{"formula": "Pb3BaO4", "sg": "I4mm, No. 107", "case": "under uniaxial strain of -0.75% in the [100] direction", "xc": "r²SCAN", "unit-cell parameter c [Å]": 10.10, "density [g/cc]": 7.966, "mean nearest-neighbour distance [Å]": 2.335, "minimum first-shell coordination distance d_min of Ba [Å]": 2.549, "longest Ba bond length in the first coordination shell [Å]": 2.549, "average transverse strain [%]": 0.523}
{"formula": "sodium zinc arsenate (NaZnAsO4)", "sg": "I-4, No. 82", "case": "under uniaxial strain of -2% in the [100] direction", "xc": "r²SCAN", "unit-cell parameter c [Å]": 7.865, "density [g/cc]": 3.787, "mean nearest-neighbour distance [Å]": 1.820, "average transverse strain [%]": 1.081}
{"formula": "NiCaF6", "sg": "R-3, No. 148", "case": "under uniaxial strain of +4.5% in the [1-100] direction", "xc": "r²SCAN", "unit-cell parameter c [Å]": 13.84, "density [g/cc]": 3.393, "mean nearest-neighbour distance [Å]": 1.837, "minimum first-shell coordination distance d_min of Ni [Å]": 1.771, "longest Ni bond length in the first coordination shell [Å]": 1.775, "average transverse strain [%]": -1.255}
{"formula": "AgSr5", "sg": "P4/mmm, No. 123", "case": "biaxial ε∥ = -2%, (100) plane", "xc": "r²SCAN", "unit-cell parameter c [Å]": 16.36, "density [g/cc]": 3.358, "mean nearest-neighbour distance [Å]": 3.707, "minimum first-shell coordination distance d_min of Sr [Å]": 3.406, "longest Sr bond length in the first coordination shell [Å]": 4.290, "strain perpendicular to the (100) plane [%]": 0.720}